Calculated properties

LaPt5P (P4/mmm) | r²SCAN | conventional cell volume (Z = 1) 121.0 Å³ | volume per atom 17.29 Å³
HgS3TeZn3 (R3m) | Stillinger-Weber (force field) | unit-cell volume (hexagonal axes) 551.4 Å³ | number of atoms in the cell 24
γ-Ni | rSCAN | cell volume (4 atoms) 41.96 Å³
SSeTeZn3 (Cm) | LDA | unit-cell volume 268.8 Å³ | number of atoms in the cell 12
Mo2Ti (Cmmm) | HSE06 | unit cell volume (Z = 4) 185.5 Å³
Cu5Pd2Pt7W2 (I-42m) | PET-OMat-S (machine-learned potential) | cell volume (Z = 2) 464.7 Å³
NaCl-type BrK | SCAN | unit cell volume (8 atoms) 284.4 Å³
H3TaV (Cmme) | r²SCAN | cell volume V 160.8 Å³ | number of formula units Z 4
O6Si2Sn (C222) | SG4 | volume of the conventional unit cell (18 atoms) 293.2 Å³
Cu2GaInSe4 (I-4) | r²SCAN | cell volume V 370.7 Å³ | number of formula units Z 2
FeGe2ScTa (C2/m) | r²SCAN | volume of the conventional unit cell 313.2 Å³ | number of atoms in the cell 20
Al2IrPt (Pmmm) | MACE-MPA-0 (machine-learned potential) | cell volume V 56.87 Å³ | number of atoms in the cell 4
FeRhNi4 (Amm2) | PET-OMat-S (machine-learned potential) | unit cell volume (Z = 2) 138.8 Å³
NbV4Zr (Cm) | PET-OMAD-S (machine-learned potential) | volume of the conventional unit cell (Z = 8) 733.2 Å³
LaVSi3 (P63/mmc) | PBE | unit cell volume (Z = 2) 179.9 Å³
HfIr (P4/mmm) | r²SCAN | cell volume V 34.40 Å³ | number of atoms in the cell 2 | volume per atom 17.20 Å³